We ran r2SCAN + SOC on conduction-band electrons in Mg2HgCdSe4 in I-42m, No. 121 and found that its absolute Seebeck coefficient S(T = 900 K) at doping level N = 1e+18 cm⁻³ is -403 μV K⁻¹, its absolute Seebeck coefficient S(T = 900 K) at doping level N = 1e+19 cm⁻³ is -214 μV K⁻¹ and its absolute Seebeck coefficient S(T = 900 K) at doping level N = 1e+20 cm⁻³ is -77 μV K⁻¹.
When p-type transport in Y3PO3 in C2/m, No. 12 is calculated with r2SCAN + SOC, the absolute Seebeck coefficient S(T = 900 K) at doping level N = 1e+18 cm⁻³ is 690 μV K⁻¹, the absolute Seebeck coefficient S(T = 900 K) at doping level N = 1e+19 cm⁻³ is 492 μV K⁻¹, the absolute Seebeck coefficient S(T = 900 K) at doping level N = 1e+20 cm⁻³ is 295 μV K⁻¹ and the absolute Seebeck coefficient S(T = 900 K) at doping level N = 1e+21 cm⁻³ is 103 μV K⁻¹.
When electrons in C10H14CuIS2 in C2/m is calculated with HSE06 + SOC, the absolute Seebeck coefficient S(T = 900 K) at doping level N = 1e+18 cm⁻³ is -724 μV K⁻¹, the absolute Seebeck coefficient S(T = 900 K) at doping level N = 1e+19 cm⁻³ is -525 μV K⁻¹, the absolute Seebeck coefficient S(T = 900 K) at doping level N = 1e+20 cm⁻³ is -326 μV K⁻¹ and the absolute Seebeck coefficient S(T = 900 K) at doping level N = 1e+21 cm⁻³ is -121 μV K⁻¹.
When p-type transport in Y2HfO5 in Cmcm, No. 63 is calculated with r2SCAN + SOC, the absolute Seebeck coefficient S(T = 900 K) at doping level N = 1e+18 cm⁻³ is 795 μV K⁻¹, the absolute Seebeck coefficient S(T = 900 K) at doping level N = 1e+19 cm⁻³ is 597 μV K⁻¹, the absolute Seebeck coefficient S(T = 900 K) at doping level N = 1e+20 cm⁻³ is 399 μV K⁻¹ and the absolute Seebeck coefficient S(T = 900 K) at doping level N = 1e+21 cm⁻³ is 205 μV K⁻¹.
We ran HSE06 + SOC on conduction-band electrons in CdAlCl4 in P-1, No. 2 and found that its absolute Seebeck coefficient S(T = 900 K) at doping level N = 1e+18 cm⁻³ is -605 μV K⁻¹, its absolute Seebeck coefficient S(T = 900 K) at doping level N = 1e+19 cm⁻³ is -407 μV K⁻¹, its absolute Seebeck coefficient S(T = 900 K) at doping level N = 1e+20 cm⁻³ is -216 μV K⁻¹ and its absolute Seebeck coefficient S(T = 900 K) at doping level N = 1e+21 cm⁻³ is -55 μV K⁻¹.
When conduction-band electrons in Pt3Ga7 in Im-3m, No. 229 is calculated with HSE06 + SOC, the absolute Seebeck coefficient S(T = 900 K) at doping level N = 1e+18 cm⁻³ is -2 μV K⁻¹, the absolute Seebeck coefficient S(T = 900 K) at doping level N = 1e+19 cm⁻³ is -2 μV K⁻¹, the absolute Seebeck coefficient S(T = 900 K) at doping level N = 1e+20 cm⁻³ is -1 μV K⁻¹ and the absolute Seebeck coefficient S(T = 900 K) at doping level N = 1e+21 cm⁻³ is 3 μV K⁻¹.
When p-type transport in Li2CeN2 in P-3m1, No. 164 is calculated with r2SCAN + SOC (remark: The undoped crystal's own electrons and holes change the coefficient by 10 μV/K or more up to 10¹⁸ per cm³ at 900 K, and the second set's often at heavier doping and lower temperature too. Those values hang on the gap, and on giving electrons and holes the same relaxation time. r2SCAN usually makes a gap too narrow. HSE06 gives these bands a gap of 2.68 eV), the absolute Seebeck coefficient S(T = 900 K) at doping level N = 1e+18 cm⁻³ is 771 μV K⁻¹, the absolute Seebeck coefficient S(T = 900 K) at doping level N = 1e+19 cm⁻³ is 584 μV K⁻¹, the absolute Seebeck coefficient S(T = 900 K) at doping level N = 1e+20 cm⁻³ is 390 μV K⁻¹ and the absolute Seebeck coefficient S(T = 900 K) at doping level N = 1e+21 cm⁻³ is 217 μV K⁻¹.
We ran r2SCAN + SOC on p-type transport in Cs3AlGe2O7 in C2/c, No. 15 (remark: The holes are so heavy that they may hop rather than move in bands, which the calculation assumes) and found that its absolute Seebeck coefficient S(T = 900 K) at doping level N = 1e+18 cm⁻³ is 851 μV K⁻¹, its absolute Seebeck coefficient S(T = 900 K) at doping level N = 1e+19 cm⁻³ is 653 μV K⁻¹, its absolute Seebeck coefficient S(T = 900 K) at doping level N = 1e+20 cm⁻³ is 455 μV K⁻¹ and its absolute Seebeck coefficient S(T = 900 K) at doping level N = 1e+21 cm⁻³ is 256 μV K⁻¹.
When p-type transport in Ba2CaPd3O6 in Fmmm, No. 69 is calculated with HSE06 + SOC, the absolute Seebeck coefficient S(T = 900 K) at doping level N = 1e+18 cm⁻³ is 752 μV K⁻¹, the absolute Seebeck coefficient S(T = 900 K) at doping level N = 1e+19 cm⁻³ is 553 μV K⁻¹, the absolute Seebeck coefficient S(T = 900 K) at doping level N = 1e+20 cm⁻³ is 354 μV K⁻¹ and the absolute Seebeck coefficient S(T = 900 K) at doping level N = 1e+21 cm⁻³ is 148 μV K⁻¹.
When p-type transport in CsHoS2 in R-3m, No. 166 is calculated with HSE, the absolute Seebeck coefficient S(T = 900 K) at doping level N = 1e+18 cm⁻³ is 746 μV K⁻¹, the absolute Seebeck coefficient S(T = 900 K) at doping level N = 1e+19 cm⁻³ is 548 μV K⁻¹, the absolute Seebeck coefficient S(T = 900 K) at doping level N = 1e+20 cm⁻³ is 353 μV K⁻¹ and the absolute Seebeck coefficient S(T = 900 K) at doping level N = 1e+21 cm⁻³ is 180 μV K⁻¹.
When p-type transport in K2PdAs2 in Cmcm, No. 63 is calculated with r2SCAN + SOC (remark: The undoped crystal's own electrons and holes change the coefficient by 10 μV/K or more up to 10¹⁸ per cm³ at 600 K and up to 10¹⁹ at 900 K, and the second set's often at heavier doping and lower temperature too. Those values hang on the gap, and on giving electrons and holes the same relaxation time. r2SCAN usually makes a gap too narrow. HSE06 gives these bands a gap of 1.53 eV), the absolute Seebeck coefficient S(T = 900 K) at doping level N = 1e+18 cm⁻³ is 140 μV K⁻¹, the absolute Seebeck coefficient S(T = 900 K) at doping level N = 1e+19 cm⁻³ is 412 μV K⁻¹, the absolute Seebeck coefficient S(T = 900 K) at doping level N = 1e+20 cm⁻³ is 312 μV K⁻¹ and the absolute Seebeck coefficient S(T = 900 K) at doping level N = 1e+21 cm⁻³ is 105 μV K⁻¹.
When holes in Ca2ZnMoO6 in P21/c is calculated with r2SCAN + SOC, the absolute Seebeck coefficient S(T = 900 K) at doping level N = 1e+18 cm⁻³ is 873 μV K⁻¹, the absolute Seebeck coefficient S(T = 900 K) at doping level N = 1e+19 cm⁻³ is 674 μV K⁻¹, the absolute Seebeck coefficient S(T = 900 K) at doping level N = 1e+20 cm⁻³ is 476 μV K⁻¹ and the absolute Seebeck coefficient S(T = 900 K) at doping level N = 1e+21 cm⁻³ is 277 μV K⁻¹.
When p-type transport in rhenium dioxide trifluoride (ReO2F3) in P2_1/c, No. 14 is calculated with HSE06 + SOC (remark: The holes are so heavy that they may hop rather than move in bands, which the calculation assumes), the absolute Seebeck coefficient S(T = 900 K) at doping level N = 1e+18 cm⁻³ is 885 μV K⁻¹, the absolute Seebeck coefficient S(T = 900 K) at doping level N = 1e+19 cm⁻³ is 687 μV K⁻¹, the absolute Seebeck coefficient S(T = 900 K) at doping level N = 1e+20 cm⁻³ is 488 μV K⁻¹ and the absolute Seebeck coefficient S(T = 900 K) at doping level N = 1e+21 cm⁻³ is 288 μV K⁻¹.
When holes in SrSb2F12 in P-1 is calculated with r2SCAN + SOC (remark: The holes are so heavy that they may hop rather than move in bands, which the calculation assumes), the absolute Seebeck coefficient S(T = 900 K) at doping level N = 1e+18 cm⁻³ is 923 μV K⁻¹, the absolute Seebeck coefficient S(T = 900 K) at doping level N = 1e+19 cm⁻³ is 724 μV K⁻¹, the absolute Seebeck coefficient S(T = 900 K) at doping level N = 1e+20 cm⁻³ is 526 μV K⁻¹ and the absolute Seebeck coefficient S(T = 900 K) at doping level N = 1e+21 cm⁻³ is 328 μV K⁻¹.
When electrons in BaCO3 in Pmmn is calculated with r2SCAN + SOC, the absolute Seebeck coefficient S(T = 900 K) at doping level N = 1e+18 cm⁻³ is -862 μV K⁻¹, the absolute Seebeck coefficient S(T = 900 K) at doping level N = 1e+19 cm⁻³ is -664 μV K⁻¹, the absolute Seebeck coefficient S(T = 900 K) at doping level N = 1e+20 cm⁻³ is -465 μV K⁻¹ and the absolute Seebeck coefficient S(T = 900 K) at doping level N = 1e+21 cm⁻³ is -267 μV K⁻¹.
When conduction-band electrons in alpha-platinum dioxide in P-3m1, No. 164 is calculated with r2SCAN + SOC, the absolute Seebeck coefficient S(T = 900 K) at doping level N = 1e+18 cm⁻³ is -816 μV K⁻¹, the absolute Seebeck coefficient S(T = 900 K) at doping level N = 1e+19 cm⁻³ is -618 μV K⁻¹, the absolute Seebeck coefficient S(T = 900 K) at doping level N = 1e+20 cm⁻³ is -421 μV K⁻¹ and the absolute Seebeck coefficient S(T = 900 K) at doping level N = 1e+21 cm⁻³ is -232 μV K⁻¹.
When conduction-band electrons in InSeS in P2_1/c, No. 14 is calculated with HSE06 + SOC, the absolute Seebeck coefficient S(T = 900 K) at doping level N = 1e+18 cm⁻³ is -624 μV K⁻¹, the absolute Seebeck coefficient S(T = 900 K) at doping level N = 1e+19 cm⁻³ is -426 μV K⁻¹, the absolute Seebeck coefficient S(T = 900 K) at doping level N = 1e+20 cm⁻³ is -234 μV K⁻¹ and the absolute Seebeck coefficient S(T = 900 K) at doping level N = 1e+21 cm⁻³ is -74 μV K⁻¹.
When conduction-band electrons in C14H12CdN8S2 in P-1, No. 2 is calculated with HSE06 + SOC (remark: The electrons are so heavy that they may hop rather than move in bands, which the calculation assumes), the absolute Seebeck coefficient S(T = 900 K) at doping level N = 1e+18 cm⁻³ is -745 μV K⁻¹, the absolute Seebeck coefficient S(T = 900 K) at doping level N = 1e+19 cm⁻³ is -546 μV K⁻¹, the absolute Seebeck coefficient S(T = 900 K) at doping level N = 1e+20 cm⁻³ is -346 μV K⁻¹ and the absolute Seebeck coefficient S(T = 900 K) at doping level N = 1e+21 cm⁻³ is -135 μV K⁻¹.
We ran r2SCAN + SOC on holes in Cu2InGaO4 in P-3m1 (remark: The undoped crystal's own electrons and holes change the coefficient by 10 μV/K or more up to 10¹⁸ per cm³ at 600 K and up to 10¹⁹ at 900 K, and the second set's often at heavier doping and lower temperature too. Those values, of which some even have their sign reversed, hang on the gap, and on giving electrons and holes the same relaxation time. r2SCAN usually makes a gap too narrow. HSE06 gives these bands a gap of 1.86 eV) and found that its absolute Seebeck coefficient S(T = 900 K) at doping level N = 1e+18 cm⁻³ is -188 μV K⁻¹, its absolute Seebeck coefficient S(T = 900 K) at doping level N = 1e+19 cm⁻³ is 406 μV K⁻¹, its absolute Seebeck coefficient S(T = 900 K) at doping level N = 1e+20 cm⁻³ is 484 μV K⁻¹ and its absolute Seebeck coefficient S(T = 900 K) at doping level N = 1e+21 cm⁻³ is 287 μV K⁻¹.
When holes in BaAl2As2 in P21/c is calculated with HSE06 + SOC, the absolute Seebeck coefficient S(T = 900 K) at doping level N = 1e+18 cm⁻³ is 681 μV K⁻¹, the absolute Seebeck coefficient S(T = 900 K) at doping level N = 1e+19 cm⁻³ is 484 μV K⁻¹, the absolute Seebeck coefficient S(T = 900 K) at doping level N = 1e+20 cm⁻³ is 288 μV K⁻¹ and the absolute Seebeck coefficient S(T = 900 K) at doping level N = 1e+21 cm⁻³ is 111 μV K⁻¹.
When holes in TaS4 in C2/c is calculated with HSE06 + SOC, the absolute Seebeck coefficient S(T = 900 K) at doping level N = 1e+18 cm⁻³ is 701 μV K⁻¹, the absolute Seebeck coefficient S(T = 900 K) at doping level N = 1e+19 cm⁻³ is 514 μV K⁻¹, the absolute Seebeck coefficient S(T = 900 K) at doping level N = 1e+20 cm⁻³ is 316 μV K⁻¹ and the absolute Seebeck coefficient S(T = 900 K) at doping level N = 1e+21 cm⁻³ is 114 μV K⁻¹.
We ran r2SCAN + SOC on conduction-band electrons in antifluorite potassium sulfide and found that its absolute Seebeck coefficient S(T = 900 K) at doping level N = 1e+18 cm⁻³ is -512 μV K⁻¹, its absolute Seebeck coefficient S(T = 900 K) at doping level N = 1e+19 cm⁻³ is -316 μV K⁻¹ and its absolute Seebeck coefficient S(T = 900 K) at doping level N = 1e+20 cm⁻³ is -139 μV K⁻¹.
We ran r2SCAN + SOC on electrons in C14H16N14Zn in C2/m and found that its absolute Seebeck coefficient S(T = 900 K) at doping level N = 1e+18 cm⁻³ is -709 μV K⁻¹, its absolute Seebeck coefficient S(T = 900 K) at doping level N = 1e+19 cm⁻³ is -511 μV K⁻¹, its absolute Seebeck coefficient S(T = 900 K) at doping level N = 1e+20 cm⁻³ is -313 μV K⁻¹ and its absolute Seebeck coefficient S(T = 900 K) at doping level N = 1e+21 cm⁻³ is -119 μV K⁻¹.
When holes in CsK2Ho(PO4)2 in P-3m1 is calculated with HSE (remark: The holes are so heavy that they may hop rather than move in bands, which the calculation assumes), the absolute Seebeck coefficient S(T = 900 K) at doping level N = 1e+18 cm⁻³ is 866 μV K⁻¹, the absolute Seebeck coefficient S(T = 900 K) at doping level N = 1e+19 cm⁻³ is 668 μV K⁻¹, the absolute Seebeck coefficient S(T = 900 K) at doping level N = 1e+20 cm⁻³ is 469 μV K⁻¹ and the absolute Seebeck coefficient S(T = 900 K) at doping level N = 1e+21 cm⁻³ is 270 μV K⁻¹.
We ran r2SCAN + SOC on conduction-band electrons in La6CrO12 in R-3, No. 148 (remark: The undoped crystal's own electrons and holes change the coefficient by 10 μV/K or more up to 10¹⁸ per cm³ at 600 K and up to 10²⁰ at 900 K, and the second set's often at heavier doping and lower temperature too. Those values, of which some even have their sign reversed, hang on the gap, and on giving electrons and holes the same relaxation time. r2SCAN usually makes a gap too narrow. HSE06 gives these bands a gap of 2.03 eV; The electrons are so heavy that they may hop rather than move in bands, which the calculation assumes) and found that its absolute Seebeck coefficient S(T = 900 K) at doping level N = 1e+18 cm⁻³ is 467 μV K⁻¹, its absolute Seebeck coefficient S(T = 900 K) at doping level N = 1e+19 cm⁻³ is -73 μV K⁻¹, its absolute Seebeck coefficient S(T = 900 K) at doping level N = 1e+20 cm⁻³ is -423 μV K⁻¹ and its absolute Seebeck coefficient S(T = 900 K) at doping level N = 1e+21 cm⁻³ is -233 μV K⁻¹.
We ran r2SCAN + SOC on conduction-band electrons in SrPtSi in P2_13, No. 198 (remark: The undoped crystal's own electrons and holes change the coefficient by 10 μV/K or more up to 10²¹ per cm³ at 300 K, up to 10²¹ at 600 K and up to 10²¹ at 900 K, and the second set's often at heavier doping and lower temperature too. Those values, of which some even have their sign reversed, hang on the overlap, and on giving electrons and holes the same relaxation time. HSE06 gives these bands no gap) and found that its absolute Seebeck coefficient S(T = 900 K) at doping level N = 1e+18 cm⁻³ is 20 μV K⁻¹, its absolute Seebeck coefficient S(T = 900 K) at doping level N = 1e+19 cm⁻³ is 20 μV K⁻¹, its absolute Seebeck coefficient S(T = 900 K) at doping level N = 1e+20 cm⁻³ is 20 μV K⁻¹ and its absolute Seebeck coefficient S(T = 900 K) at doping level N = 1e+21 cm⁻³ is 19 μV K⁻¹.
When p-type transport in α-Bi(SeO3)Cl is calculated with r2SCAN + SOC (remark: The holes are so heavy that they may hop rather than move in bands, which the calculation assumes), the absolute Seebeck coefficient S(T = 900 K) at doping level N = 1e+18 cm⁻³ is 832 μV K⁻¹, the absolute Seebeck coefficient S(T = 900 K) at doping level N = 1e+19 cm⁻³ is 634 μV K⁻¹, the absolute Seebeck coefficient S(T = 900 K) at doping level N = 1e+20 cm⁻³ is 435 μV K⁻¹ and the absolute Seebeck coefficient S(T = 900 K) at doping level N = 1e+21 cm⁻³ is 235 μV K⁻¹.
We ran HSE06 + SOC on conduction-band electrons in BaPd2P4 in I4/mmm, No. 139 and found that its absolute Seebeck coefficient S(T = 900 K) at doping level N = 1e+18 cm⁻³ is 37 μV K⁻¹, its absolute Seebeck coefficient S(T = 900 K) at doping level N = 1e+19 cm⁻³ is 37 μV K⁻¹, its absolute Seebeck coefficient S(T = 900 K) at doping level N = 1e+20 cm⁻³ is 35 μV K⁻¹ and its absolute Seebeck coefficient S(T = 900 K) at doping level N = 1e+21 cm⁻³ is -10 μV K⁻¹.
We ran r2SCAN + SOC on holes in chalcostibite CuSbS2 in Pnma (remark: The undoped crystal's own electrons and holes change the coefficient by 10 μV/K or more up to 10¹⁹ per cm³ at 900 K, and the second set's often at heavier doping and lower temperature too. Those values, of which some even have their sign reversed, hang on the gap, and on giving electrons and holes the same relaxation time. r2SCAN usually makes a gap too narrow) and found that its absolute Seebeck coefficient S(T = 900 K) at doping level N = 1e+18 cm⁻³ is -126 μV K⁻¹, its absolute Seebeck coefficient S(T = 900 K) at doping level N = 1e+19 cm⁻³ is 535 μV K⁻¹, its absolute Seebeck coefficient S(T = 900 K) at doping level N = 1e+20 cm⁻³ is 400 μV K⁻¹ and its absolute Seebeck coefficient S(T = 900 K) at doping level N = 1e+21 cm⁻³ is 208 μV K⁻¹.
We ran HSE06 + SOC on electrons in KBa4Sb3O in I4/mcm and found that its absolute Seebeck coefficient S(T = 900 K) at doping level N = 1e+18 cm⁻³ is -752 μV K⁻¹, its absolute Seebeck coefficient S(T = 900 K) at doping level N = 1e+19 cm⁻³ is -555 μV K⁻¹, its absolute Seebeck coefficient S(T = 900 K) at doping level N = 1e+20 cm⁻³ is -355 μV K⁻¹ and its absolute Seebeck coefficient S(T = 900 K) at doping level N = 1e+21 cm⁻³ is -148 μV K⁻¹.
We ran r2SCAN + SOC on conduction-band electrons in dibarium trisilicate (Ba2Si3O8) in P2_1/c, No. 14 and found that its absolute Seebeck coefficient S(T = 900 K) at doping level N = 1e+18 cm⁻³ is -537 μV K⁻¹, its absolute Seebeck coefficient S(T = 900 K) at doping level N = 1e+19 cm⁻³ is -340 μV K⁻¹ and its absolute Seebeck coefficient S(T = 900 K) at doping level N = 1e+20 cm⁻³ is -152 μV K⁻¹.
When holes in Sr2ZnAsP in Cmc21 is calculated with r2SCAN + SOC, the absolute Seebeck coefficient S(T = 900 K) at doping level N = 1e+18 cm⁻³ is 605 μV K⁻¹, the absolute Seebeck coefficient S(T = 900 K) at doping level N = 1e+19 cm⁻³ is 414 μV K⁻¹, the absolute Seebeck coefficient S(T = 900 K) at doping level N = 1e+20 cm⁻³ is 234 μV K⁻¹ and the absolute Seebeck coefficient S(T = 900 K) at doping level N = 1e+21 cm⁻³ is 103 μV K⁻¹.